KIrTe2 (potassium iridium telluride) (No. 164) | r²SCAN | lowest optical phonon at the zone centre (negative if imaginary) 93.07 cm⁻¹ | mean electronic relative permittivity 10.63 | long-wavelength refractive index (mean over directions) 3.261
Cs3CaPb2Cl9 (cesium calcium lead chloride) (No. 164) | r2SCAN+rVV10 | electron mass (in the ab plane) 0.56 m_e | electron mass (along c) 1.8 m_e
YTaRu4Ge2 (yttrium tantalum ruthenium germanide) (No. 123) | r²SCAN | shear modulus 99 GPa | Young's modulus 257 GPa
C4H6MnN6O3 (P21/c) | r2SCAN+rVV10 | electron effective mass 4.80 electron masses
AlTaO4 (Pbcn), (010) surface, ending in 2 O over Al | r²SCAN | outer atoms move out from slab middle (O) 0.06 Å
La3Ga3Cr2O12 (lanthanum gallium chromium oxide) (No. 230), temperature: 600 | Boltzmann equation in r2SCAN+U | mean width of the phonons, as a share of their frequency, at 600 K by the Boltzmann equation in r2SCAN+U 2.64 %
Sr-Rh-Ir compound Sr2Rh2Ir (No. 71) | r²SCAN | states at Fermi level with spin-orbit coupling 0.59 per eV per atom
Ni-Cu-Al compound Ni3CuAl6 (No. 156), gold substituting for copper, 1 of 4 replaced | r2SCAN+SOC | density of states within about 0.4 eV of the Fermi level 0.215 states/eV per atom
Au4ZnIn (P21/m) | r²SCAN | field gradient Vzz (Zn) -3.67 ×10²¹ V/m² | field gradient's asymmetry (Zn) 0.98 | quadrupole coupling size (Zn) 10.8 MHz | highest NQR line (Zn) 2.88 MHz | field gradient Vzz (In) 4.12 ×10²¹ V/m² | field gradient's asymmetry (In) 0.53
glassy Se-Ge-Te (34 at.% Ge and 24 at.% Te, balance Se) | r2SCAN with HSE06's shift (remark: a learned potential made the glass) | refractive index at 1550 nm 3.059
MgZn3S4 (magnesium zinc sulfide) (No. 121), magnesium vacancy defect, in the growth regime where the defect forms most readily | r2SCAN with HSE06 band edges (remark: further charges may be stable) | formation energy with Fermi level at valence band top (charge +4) 1.04 eV | formation energy with Fermi level at valence band top (charge +3) 0.91 eV | formation energy with Fermi level at valence band top (charge +2) 1.00 eV | formation energy with Fermi level at valence band top (charge 0) 2.63 eV | formation energy with Fermi level at valence band top (charge -1) 3.44 eV | formation energy with Fermi level at valence band top (charge -2) 5.02 eV
glassy Te-Se-Ge (7 at.% Se and 5 at.% Ge, balance Te) | r2SCAN+rVV10 (remark: a learned potential made the glass; this method failed its lab check; its conductivities tend to be low) | Allen-Feldman thermal conductivity at 300 K 0.146 W/(m K) | thermal diffusivity at 300 K 0.129 mm²/s
MgV4S8 (magnesium vanadium sulfide) (No. 2) | r²SCAN | formation energy -1.21 eV per atom
Ba2Ca2P2O (No. 139), mobile holes (h⁺) | r2SCAN+SOC (remark: The undoped crystal's own electrons and holes change the coefficient by 10 μV/K or more up to 10¹⁸ per cm³ at 900 K, and the second set's often at heavier doping and lower temperature too. Those values hang on the gap, and on giving electrons and holes the same relaxation time. r2SCAN usually makes a gap too narrow. HSE06 gives these bands a gap of 1.09 eV) | Seebeck coefficient at 300 K (doping 1e+18 per cm³) 413 μV/K | Seebeck coefficient at 300 K (doping 1e+19 per cm³) 228 μV/K | Seebeck coefficient at 300 K (doping 1e+20 per cm³) 104 μV/K
SrGaAlS4 (strontium gallium aluminum sulfide) (No. 125), holmium substituting for strontium | r2SCAN with HSE06 band edges (remark: further charges may be stable) | unpaired electrons outside 4f shells (charge +1) 0.00 | unpaired electrons outside 4f shells (charge 0) 1
hexagonal Laves phase MgIr2 | r²SCAN | width of hyperbolic range 0.00 eV | mean interband ε2 from 800 to 2500 nm 35